{"formula": "3C-SiC(100) covered by TiNi", "xc": "r²SCAN", "interface energy [J/m²]": 1.50}
{"formula": "SiGe(100) covered by Be", "xc": "r²SCAN", "interface energy [J/m²]": 1.61}
{"formula": "Si(110) covered by Gd3Si5, with interfacial Mg", "xc": "r²SCAN", "interface energy [J/m²]": 0.91}
{"formula": "InGaP2(001) covered by Zr5Si3", "xc": "r²SCAN", "interface energy [J/m²]": -0.47}